r2SCAN run on B2 YRh (Pm-3m) finished: cell volume (Z = 1) = 39.86 Å³
PBEsol run on orthorhombic Pt2SnSi (Pmn21, no. 31) finished: cell volume = 136.0 Å³, number of formula units Z = 2